Formula	Space group	Functional	Result
BaAg2Ge3	P6/mmm, No. 191	HSE06	unit cell volume 133.9 Å³; number of formula units Z 1; volume per atom 22.32 Å³
Fe7NiB4	Amm2, No. 38	PBE	unit cell volume (Z = 2) 215.6 Å³
CdZn2S3	R3m	Stillinger-Weber (force field)	unit cell volume (hexagonal axes) 384.4 Å³; number of formula units Z 3
CrB-type ScSi	Cmcm, No. 63	CHGNet 0.3.0 (machine-learned potential)	unit cell volume (Z = 4) 146.3 Å³
LaBi3O4S2	P2_1, No. 4	r2SCAN	unit cell volume (Z = 2) 366.2 Å³
Cs2KNa3H4F2	C2, No. 5	PBEsol	unit cell volume 475.7 Å³; number of formula units Z 2
C3H7BaN3O3S3	P2_1/c, No. 14	r2SCAN+rVV10	unit cell volume (80 atoms) 978.4 Å³
Sn3SiGe4	P-43m	PET-OMat-S (machine-learned potential)	unit cell volume 222.5 Å³; number of formula units Z 1
Hf2TiSnO8	P2, No. 3	PBE	unit cell volume (12 atoms) 164.1 Å³
Nb3Sn	Pm-3m, No. 221	r2SCAN	unit cell volume (Z = 1) 74.71 Å³
Cu2CdSiS4	I-42m, No. 121	PET-OMAD-S (machine-learned potential)	unit cell volume (16 atoms) 298.3 Å³
CdHg3Se3Te	Cm, No. 8	r2SCAN	unit cell volume 494.1 Å³; number of formula units Z 2